Calculated properties

formula	space group	case	theory	lattice constant a [Å]	lattice constant c [Å]	density [g/cm³]	mean distance to the nearest neighbour [Å]	shortest distance from Ga to its first shell of neighbours [Å]	longest distance from Ga to its first shell of neighbours [Å]
GaAlP2	P-4m2	at 6 GPa	r2SCAN meta-GGA	3.789	5.350	3.430	2.319	2.320	2.320